DFT results

[r²SCAN+U] K2AgNiCl6 (I4/m, no. 87): energy above hull (E_hull) = 32 meV/atom, theoretical density = 3.14 g cm⁻³
[r2SCAN] Sr2BiPtO6 (C2/m, no. 12): energy above hull (E_hull) = 61 meV/atom, E_coh per atom = 4.66 eV per atom, theoretical density = 7.51 g cm⁻³, SOC-corrected formation energy = -1.756 eV per atom
[r2SCAN] K2BaCeO4 (P2/m, no. 10): energy above hull (E_hull) = 28 meV/atom, E_coh per atom = 5.03 eV per atom, theoretical density = 4.63 g cm⁻³
[r2SCAN] Cs2Cr2UO9(NO3)2 (P-1): energy above hull (E_hull) = 0.0 meV/atom, E_coh per atom = 4.73 eV per atom, theoretical density = 3.82 g cm⁻³, SOC-corrected formation energy = -1.729 eV per atom
[r2SCAN] KAu2F7 (C2/c, no. 15): energy above hull (E_hull) = 15 meV/atom, E_coh per atom = 3.01 eV per atom, theoretical density = 5.57 g cm⁻³, SOC-corrected formation energy = -1.648 eV per atom
[r2SCAN] Ba2ZnSi2O7 (C2/c, no. 15): energy above hull (E_hull) = 0.0 meV/atom, E_coh per atom = 5.90 eV per atom, theoretical density = 4.72 g cm⁻³ [measured: Ba2ZnSi2O7 (C2/c): density 4.75 g/cm³ (Eu-doped)]
[r²SCAN+U] Ag4CuF7 (P-1, no. 2): energy above hull (E_hull) = 22 meV/atom, theoretical density = 6.29 g cm⁻³
[r²SCAN+rVV10] LiPtBr4 (P2_1/c, no. 14): energy above hull (E_hull) = 49 meV/atom, E_coh per atom = 3.04 eV per atom, theoretical density = 5.79 g cm⁻³, SOC-corrected formation energy = -0.758 eV per atom
[r2SCAN] Sm2Tc2O7 (Fd-3m, no. 227) (remark: 4f levels left out): energy above hull (E_hull) = 0.0 meV/atom, theoretical density = 7.28 g cm⁻³, total magnetic moment without the 4f contribution = 0.00 μB per formula unit
[r2SCAN] α′-Ca(BH4)2 (I-42d): energy above hull (E_hull) = 27 meV/atom, E_coh per atom = 3.39 eV per atom, theoretical density = 1.05 g cm⁻³ [measured: Ca(BH4)2 (phase not stated): density 1.069 g/cm³]
[r²SCAN+U] Li3Al2VO6 (C2/m): energy above hull (E_hull) = 21 meV/atom, theoretical density = 3.66 g cm⁻³
[r2SCAN] AlCrTaO6 (P4_2nm, no. 102): energy above hull (E_hull) = 63 meV/atom, E_coh per atom = 6.37 eV per atom, theoretical density = 6.57 g cm⁻³, SOC-corrected formation energy = -2.804 eV per atom